Simulation summary

BaCeMo2O6 (space group No. 4) by r2SCAN+U -> ρ 6.95 g/cm3, signed distance to the hull of all other phases (positive above) 34 meV per atom
TlIn2Cl3 (space group No. 63) by r2SCAN+rVV10 -> ρ 5.23 g/cm3, cohesion energy 3.00 eV/atom
CsBe2H5 (space group C2) by r2SCAN meta-GGA -> ρ 2.44 g/cm3, cohesion energy 2.72 eV/atom
K3BiCo2W2O12 (space group P42/nnm) by r2SCAN+U -> ρ 6.90 g/cm3, signed distance to the hull of all other phases (positive above) 122 meV per atom
BaSrTa2O6 (space group No. 123) by DFT (PBE) -> ρ 8.243 g/cm3, mean distance to the closest neighbouring atom 2.209 Å, lattice parameter a 4.098 Å, c 8.192 Å, ⟨dNN⟩ (Ta site, 6-fold coordination) 2.049 Å
K3BeH5 (space group No. 186) by r2SCAN+rVV10 -> ρ 1.53 g/cm3, signed distance to the hull of all other phases (positive above) 48 meV per atom, cohesion energy 2.37 eV/atom
CoPdSb4 (space group No. 10) by r2SCAN meta-GGA -> ρ 8.21 g/cm3, signed distance to the hull of all other phases (positive above) 8 meV per atom, cohesion energy 3.40 eV/atom, DOS(EF) 0.25 per eV per atom
CsSnCl3 (space group R3m) by r2SCAN+rVV10 -> ρ 3.50 g/cm3, signed distance to the hull of all other phases (positive above) 27 meV per atom, cohesion energy 3.33 eV/atom; vs experimental value: CsSnCl3 (monoclinic, P21/c): density = 3.46 g/cm³ (single crystal, X-ray density)
YHfFe4 (space group No. 216) by DFT (PBE) -> ρ 8.99 g/cm3, signed distance to the hull of all other phases (positive above) 30 meV per atom, cohesion energy 5.22 eV/atom, DOS(EF) 0.55 per eV per atom
Zn4SBr6 (space group F-43m) by r2SCAN+rVV10 -> ρ 3.95 g/cm3, signed distance to the hull of all other phases (positive above) 26 meV per atom, cohesion energy 2.68 eV/atom
Li2AgSb (space group No. 216) by r2SCAN+rVV10 -> ρ 5.66 g/cm3, signed distance to the hull of all other phases (positive above) 0 meV per atom, cohesion energy 2.79 eV/atom
TlSbS2 (space group No. 166) by optB86b-vdW -> ρ 6.31 g/cm3; vs experimental value: TlSbS2 (weissbergite, P-1): density = 5.79 g/cm³